Computed values

compound  symmetry  case  experiment  functional  remark  result
In2Ge2O7  P43212  -  -  r²SCAN  -  static εr 12.3
CsIn₂WF₈  P1̄, triclinic  -  -  r2SCAN+U  -  maximum spin moment within an atomic sphere 0.91 μB
Ag5PS4Cl2  Amm2  -  -  r²SCAN  signs depend on the cell's orientation  nonlinear optical coefficient d32 -8.06 pm/V; nonlinear optical coefficient d31 4.90 pm/V; nonlinear optical coefficient d33 -0.75 pm/V
ZrTiSi₂Se₂  P4mm, tetragonal  -  -  revTPSS  -  V/N 17.1 A^3/atom
MnFeP₄O₁₂  C2/c, monoclinic  at 300 K  -  r2SCAN+U  -  frequency at which the normalised accumulated lattice thermal conductivity for 100 nm crystallites reaches 50% 87 cm⁻¹; frequency at which the normalised accumulated lattice thermal conductivity for 100 nm crystallites reaches 90% 328 cm⁻¹
Pb₃CdSeTe₃  Cm, monoclinic  +3% biaxial strain in the (001) plane  -  PBEsol  -  V/N 31.4 A^3/atom
WCrMn₄  F4̄3m, cubic  point defect Cr_W[0], 24-atom cell, from the pure elements  -  r2SCAN+rVV10  doubtful: the cells may differ in a second way, such as a distortion that only some of them made, so their differences needn't come from the stated change  formation energy E_f 0.90 eV
Rh2PdInB  P4/mmm  -  -  r²SCAN  -  CIE 1976 lightness 79; CIELAB a* (+ red, − green) 0.00; b* coordinate in CIELAB colour space -3; CIELAB chroma 3
CdZnTeS  R3m  -  -  r2SCAN+rVV10  -  shear modulus 20 GPa; Young's modulus E 54 GPa
HfTiO₄  P2₁/c, monoclinic  -  HfTiO4 (Pbcn): density 7.21 g/cm³  r²SCAN  -  crystallographic density Dx 7.16 g/cc; decomposition energy (negative if stable) 15 meV per atom; crystal binding energy relative to isolated atoms 7.28 eV/atom
FeTiO₃  P1̄, triclinic  -  FeTiO3 (ilmenite, R-3): bulk modulus 177 GPa (isothermal, K' fixed at 4, high-pressure X-ray diffraction)  r2SCAN+U  -  B0 185 GPa
Y₂Ir₅GeB₂  P4/mbm, tetragonal  -  -  r²SCAN  -  real part of the dielectric constant at a wavelength of 633 nm 8.6; imaginary part of the relative permittivity at 633 nm 18
Co2V2O7  P21/c  -  -  r2SCAN+U  -  maximum spin moment within an atomic sphere 2.59 μB; energy of the lowest competing magnetic order relative to the lowest altermagnetic order -2.0 meV per magnetic atom
Na₂GaAs₂  C2/m, monoclinic  -  -  r²SCAN  -  formation energy from the elements -0.47 eV/atom
Rb₂LiPF₆  Fm3̄m, cubic  -  -  PET-MAD-S 1.6+D3(BJ) (machine-learned potential)  -  lowest optical phonon frequency at Γ (imaginary shown as negative) -237.2 cm⁻¹
BaNi₂(AsO₄)₂  R3̄, rhombohedral  -  -  r2SCAN+U  -  distance to the convex hull 0.0 meV per atom; crystallographic density Dx 5.26 g/cc